Crystal & Method & Remark & r2SCAN activation energy for dissociation of adsorbed NH$_{3}$ [eV] & r2SCAN E$_{act}$ for surface dissociation of NH$_{3}$ (gas-phase initial state) [eV] & Final-state energy for NH$_{3}$ dissociation onto adjacent sites (r2SCAN) [eV] & TS energy for NH$_{3}$ bond scission calculated with the r2SCAN meta-GGA [eV] \\
\hline
Heusler Ni$_{2}$MgSb(1 1 0) & DFT (r2SCAN) & on (110), N next to Mg, H to Ni & 1.08 & 0.07 & -1.52 & 0.072 \\